| Compound | Space group | Theory | CIE 1976 lightness | CIE a* | b* | Metric chroma C*_ab |
|---|---|---|---|---|---|---|
| Ti2Rh6B | Fm-3m | r2SCAN | 83 | 1 | -6 | 6 |
| YCuAuSi2 | I-4m2 | r2SCAN | 74 | 5 | -1 | 5 |
| TaNb6In | Pm-3 | r2SCAN | 83 | 0.00 | 3 | 3 |
| LaIr2SnGe | P4/nmm | r2SCAN | 74 | 5 | 2 | 5 |